{"formula": "Sc5Hf2Zr4", "sg": "C2/m", "xc": "r²SCAN", "density of states at the Fermi level with spin-orbit coupling [per eV per atom]": 1.23, "cohesive energy with SOC [eV per atom]": 4.89}
{"formula": "Ta3Ni4Si4", "sg": "Immm, #71", "xc": "r²SCAN", "density of states at the Fermi level with spin-orbit coupling [per eV per atom]": 0.74, "cohesive energy with SOC [eV per atom]": 6.00}
{"formula": "Mo2Co3Ir3", "sg": "Amm2", "xc": "r²SCAN", "density of states at the Fermi level with spin-orbit coupling [per eV per atom]": 0.62}
{"formula": "Ta2Ni3B2", "sg": "Cmmm, #65", "xc": "r²SCAN", "density of states at the Fermi level with spin-orbit coupling [per eV per atom]": 0.43, "cohesive energy with SOC [eV per atom]": 6.36}
{"formula": "Mn3Au4", "sg": "I4/mmm, #139", "xc": "r²SCAN", "density of states at the Fermi level with spin-orbit coupling [per eV per atom]": 0.38}
{"formula": "TaNiRhZn", "sg": "F-43m, #216", "xc": "r²SCAN", "density of states at the Fermi level with spin-orbit coupling [per eV per atom]": 0.23, "cohesive energy with SOC [eV per atom]": 5.09}
{"formula": "Hf4AlGe", "sg": "I422, #97", "xc": "r²SCAN", "density of states at the Fermi level with spin-orbit coupling [per eV per atom]": 0.58}
{"formula": "TaMnGa", "sg": "Imma, #74", "xc": "r²SCAN", "density of states at the Fermi level with spin-orbit coupling [per eV per atom]": 0.31}
{"formula": "EuPuF6", "sg": "Fm-3m, #225", "xc": "r²SCAN", "density of states at the Fermi level with spin-orbit coupling [per eV per atom]": 1.79}
{"formula": "SrCu2Sn2", "sg": "P4/nmm, #129", "xc": "r²SCAN", "density of states at the Fermi level with spin-orbit coupling [per eV per atom]": 0.39}
{"formula": "Ag5Au5Zn2", "sg": "C2/m, #12", "xc": "r²SCAN", "density of states at the Fermi level with spin-orbit coupling [per eV per atom]": 0.26}
{"formula": "PaRh2Pt", "sg": "P4/mmm, #123", "xc": "r²SCAN", "density of states at the Fermi level with spin-orbit coupling [per eV per atom]": 0.81}
{"formula": "Mg4Pt2Au3", "sg": "C2/m, #12", "xc": "r²SCAN", "density of states at the Fermi level with spin-orbit coupling [per eV per atom]": 0.24}
{"formula": "Co3Ir", "sg": "Cmmm, #65", "xc": "r²SCAN", "density of states at the Fermi level with spin-orbit coupling [per eV per atom]": 0.84, "cohesive energy with SOC [eV per atom]": 5.03}
{"formula": "Yb2Ti2O5Se2", "sg": "C2/m", "xc": "r²SCAN", "density of states at the Fermi level with spin-orbit coupling [per eV per atom]": 0.86}
{"formula": "AuRhTe4", "sg": "P2/m, #10", "xc": "r2SCAN+rVV10", "density of states at the Fermi level with spin-orbit coupling [per eV per atom]": 0.25}
{"formula": "TaPd6Pt", "sg": "I4/mmm", "xc": "r²SCAN", "density of states at the Fermi level with spin-orbit coupling [per eV per atom]": 0.40}
{"formula": "Y3AuIn2", "sg": "P4/mmm, #123", "xc": "r²SCAN", "density of states at the Fermi level with spin-orbit coupling [per eV per atom]": 0.53}
{"formula": "Ag3TeS", "sg": "R-3, #148", "xc": "r²SCAN", "density of states at the Fermi level with spin-orbit coupling [per eV per atom]": 0.57}
{"formula": "Pt6SnSb", "sg": "P4/mmm, #123", "xc": "r²SCAN", "density of states at the Fermi level with spin-orbit coupling [per eV per atom]": 0.39}
{"formula": "HfNbMn", "sg": "Imma", "xc": "r²SCAN", "density of states at the Fermi level with spin-orbit coupling [per eV per atom]": 0.62, "cohesive energy with SOC [eV per atom]": 5.25}
{"formula": "Ta3Rh5", "sg": "Cmmm, #65", "xc": "r²SCAN", "density of states at the Fermi level with spin-orbit coupling [per eV per atom]": 0.67, "cohesive energy with SOC [eV per atom]": 6.67}
{"formula": "AgCu2SbSe4", "sg": "I-42m, #121", "xc": "r²SCAN", "density of states at the Fermi level with spin-orbit coupling [per eV per atom]": 0.04}
{"formula": "NH4InI3", "sg": "Pmm2, #25", "xc": "r2SCAN+rVV10", "density of states at the Fermi level with spin-orbit coupling [per eV per atom]": 0.11}
{"formula": "Hf6NbZn5", "sg": "Immm, #71", "xc": "r²SCAN", "density of states at the Fermi level with spin-orbit coupling [per eV per atom]": 0.79, "cohesive energy with SOC [eV per atom]": 4.35}
{"formula": "Rh2Pt6Zn", "sg": "C2/m", "xc": "r²SCAN", "density of states at the Fermi level with spin-orbit coupling [per eV per atom]": 1.13, "cohesive energy with SOC [eV per atom]": 4.91}
{"formula": "TaNi12Ge3", "sg": "P4/mmm", "xc": "r²SCAN", "density of states at the Fermi level with spin-orbit coupling [per eV per atom]": 0.22}
{"formula": "Fe3Pd6Au", "sg": "P2_1/m, #11", "xc": "r²SCAN", "density of states at the Fermi level with spin-orbit coupling [per eV per atom]": 0.51}
{"formula": "CsNpZrTe5", "sg": "Pmma, #51", "xc": "r2SCAN+rVV10", "density of states at the Fermi level with spin-orbit coupling [per eV per atom]": 0.44}
{"formula": "Pt5GeSb", "sg": "P4/mmm", "xc": "r²SCAN", "density of states at the Fermi level with spin-orbit coupling [per eV per atom]": 0.60}
{"formula": "ZrNiSb", "sg": "Pnma", "xc": "r²SCAN", "density of states at the Fermi level with spin-orbit coupling [per eV per atom]": 0.48}
{"formula": "Y6Sb2AsSe3", "sg": "C2/m, #12", "xc": "r2SCAN+rVV10", "density of states at the Fermi level with spin-orbit coupling [per eV per atom]": 0.34}